TM predicts that monoclinic Mo3Nb4Ta2W3 (Cm, No. 8) (remark: doubtful: it includes the strain energy of another functional's geometry) has an alloy formation enthalpy from the P2/m parent compounds TaNb2Mo3 and TaNb2W3 of -0.959 meV/atom.